Simulation summary

r²SCAN predicts that Na2Mg2AsP in P4mm, no. 99 (T = 300 K) has an upper cut-off frequency enclosing 50% of the integrated spectral thermal conductivity κ(ω) for 100 nm grains of 75 1/cm and an upper cut-off frequency enclosing 90% of the integrated spectral thermal conductivity κ(ω) for 100 nm grains of 282 1/cm.
r²SCAN gives inverse spinel nickel indium sulfide in Imma, no. 74 (T = 600 K) an upper cut-off frequency enclosing 50% of the integrated spectral thermal conductivity κ(ω) for 100 nm grains of 50 1/cm and an upper cut-off frequency enclosing 90% of the integrated spectral thermal conductivity κ(ω) for 100 nm grains of 128 1/cm.
r²SCAN predicts that TaFeRuGa in F-43m, no. 216 (T = 600 K) has an upper cut-off frequency enclosing 50% of the integrated spectral thermal conductivity κ(ω) for 100 nm grains of 114 1/cm and an upper cut-off frequency enclosing 90% of the integrated spectral thermal conductivity κ(ω) for 100 nm grains of 220 1/cm.
r²SCAN gives ZrRuIrGa in F-43m (at 600 K) an upper cut-off frequency enclosing 50% of the integrated spectral thermal conductivity κ(ω) for 100 nm grains of 92 1/cm and an upper cut-off frequency enclosing 90% of the integrated spectral thermal conductivity κ(ω) for 100 nm grains of 174 1/cm.
r2SCAN+U predicts that MnAs2O6 in P-31m (at 300 K) has an upper cut-off frequency enclosing 50% of the integrated spectral thermal conductivity κ(ω) for 100 nm grains of 119 1/cm and an upper cut-off frequency enclosing 90% of the integrated spectral thermal conductivity κ(ω) for 100 nm grains of 392 1/cm.
r2SCAN+rVV10 gives Sc2GeBr2 in R-3m (at 300 K) an upper cut-off frequency enclosing 50% of the integrated spectral thermal conductivity κ(ω) for 100 nm grains of 71 1/cm and an upper cut-off frequency enclosing 90% of the integrated spectral thermal conductivity κ(ω) for 100 nm grains of 157 1/cm.
r2SCAN+U gives manganite (manganese oxyhydroxide) (T = 600 K) an upper cut-off frequency enclosing 50% of the integrated spectral thermal conductivity κ(ω) for 100 nm grains of 124 1/cm and an upper cut-off frequency enclosing 90% of the integrated spectral thermal conductivity κ(ω) for 100 nm grains of 290 1/cm.
r²SCAN gives kilchoanite (tricalcium disilicate) (T = 600 K) an upper cut-off frequency enclosing 50% of the integrated spectral thermal conductivity κ(ω) for 100 nm grains of 67 1/cm and an upper cut-off frequency enclosing 90% of the integrated spectral thermal conductivity κ(ω) for 100 nm grains of 208 1/cm.
r²SCAN predicts that AgGaSeS in Cc, no. 9 (T = 300 K) has an upper cut-off frequency enclosing 50% of the integrated spectral thermal conductivity κ(ω) for 100 nm grains of 40 1/cm and an upper cut-off frequency enclosing 90% of the integrated spectral thermal conductivity κ(ω) for 100 nm grains of 159 1/cm.
r2SCAN+rVV10 predicts that zinc gallium telluride in I-42m, no. 121 (T = 300 K) has an upper cut-off frequency enclosing 50% of the integrated spectral thermal conductivity κ(ω) for 100 nm grains of 45 1/cm and an upper cut-off frequency enclosing 90% of the integrated spectral thermal conductivity κ(ω) for 100 nm grains of 82 1/cm.
r²SCAN predicts that SrSnGeO5 in C2/c, no. 15 (T = 600 K) has an upper cut-off frequency enclosing 50% of the integrated spectral thermal conductivity κ(ω) for 100 nm grains of 88 1/cm and an upper cut-off frequency enclosing 90% of the integrated spectral thermal conductivity κ(ω) for 100 nm grains of 329 1/cm.
r2SCAN+U gives Co(SO4)F in P-1 (at 600 K) an upper cut-off frequency enclosing 50% of the integrated spectral thermal conductivity κ(ω) for 100 nm grains of 83 1/cm and an upper cut-off frequency enclosing 90% of the integrated spectral thermal conductivity κ(ω) for 100 nm grains of 346 1/cm.
r²SCAN predicts that BiPtAlO6 in P-31c, no. 163 (T = 600 K) has an upper cut-off frequency enclosing 50% of the integrated spectral thermal conductivity κ(ω) for 100 nm grains of 89 1/cm and an upper cut-off frequency enclosing 90% of the integrated spectral thermal conductivity κ(ω) for 100 nm grains of 196 1/cm.
r²SCAN gives CuZnF6 in R-3, no. 148 (T = 300 K) an upper cut-off frequency enclosing 50% of the integrated spectral thermal conductivity κ(ω) for 100 nm grains of 73 1/cm and an upper cut-off frequency enclosing 90% of the integrated spectral thermal conductivity κ(ω) for 100 nm grains of 230 1/cm.
r2SCAN+rVV10 predicts that Pd(SO4)2 in C2/m (at 600 K) has an upper cut-off frequency enclosing 50% of the integrated spectral thermal conductivity κ(ω) for 100 nm grains of 81 1/cm.
r²SCAN gives Pd2ZrO6 in P-31m, no. 162 (T = 600 K) an upper cut-off frequency enclosing 50% of the integrated spectral thermal conductivity κ(ω) for 100 nm grains of 114 1/cm and an upper cut-off frequency enclosing 90% of the integrated spectral thermal conductivity κ(ω) for 100 nm grains of 270 1/cm.
r²SCAN gives Ca2YSbO6 in R-3, no. 148 (T = 300 K) an upper cut-off frequency enclosing 50% of the integrated spectral thermal conductivity κ(ω) for 100 nm grains of 94 1/cm and an upper cut-off frequency enclosing 90% of the integrated spectral thermal conductivity κ(ω) for 100 nm grains of 278 1/cm.
r²SCAN gives tin disulfide in Fd-3m, no. 227 (T = 600 K) an upper cut-off frequency enclosing 50% of the integrated spectral thermal conductivity κ(ω) for 100 nm grains of 49 1/cm and an upper cut-off frequency enclosing 90% of the integrated spectral thermal conductivity κ(ω) for 100 nm grains of 155 1/cm.
r²SCAN gives calcium thioaluminate in Fddd, no. 70 (T = 300 K) an upper cut-off frequency enclosing 50% of the integrated spectral thermal conductivity κ(ω) for 100 nm grains of 67 1/cm and an upper cut-off frequency enclosing 90% of the integrated spectral thermal conductivity κ(ω) for 100 nm grains of 246 1/cm.
r2SCAN+U predicts that Ca2CoTeO6 in P2_1/c, no. 14 (T = 600 K) has an upper cut-off frequency enclosing 50% of the integrated spectral thermal conductivity κ(ω) for 100 nm grains of 84 1/cm and an upper cut-off frequency enclosing 90% of the integrated spectral thermal conductivity κ(ω) for 100 nm grains of 251 1/cm.
r2SCAN+rVV10 predicts that defect chalcopyrite HgIn2Te4 (T = 300 K) has an upper cut-off frequency enclosing 50% of the integrated spectral thermal conductivity κ(ω) for 100 nm grains of 26 1/cm and an upper cut-off frequency enclosing 90% of the integrated spectral thermal conductivity κ(ω) for 100 nm grains of 55 1/cm.
r2SCAN+U gives MgCo2(PO4)2 in P21/c (at 600 K) an upper cut-off frequency enclosing 50% of the integrated spectral thermal conductivity κ(ω) for 100 nm grains of 75 1/cm and an upper cut-off frequency enclosing 90% of the integrated spectral thermal conductivity κ(ω) for 100 nm grains of 223 1/cm.
r2SCAN+rVV10 predicts that matlockite-type bismuth oxyiodide (T = 300 K) has an upper cut-off frequency enclosing 50% of the integrated spectral thermal conductivity κ(ω) for 100 nm grains of 51 1/cm and an upper cut-off frequency enclosing 90% of the integrated spectral thermal conductivity κ(ω) for 100 nm grains of 256 1/cm.
r2SCAN+rVV10 predicts that Cd2GeSiAs4 in I-4, no. 82 (T = 600 K) has an upper cut-off frequency enclosing 50% of the integrated spectral thermal conductivity κ(ω) for 100 nm grains of 43 1/cm and an upper cut-off frequency enclosing 90% of the integrated spectral thermal conductivity κ(ω) for 100 nm grains of 117 1/cm.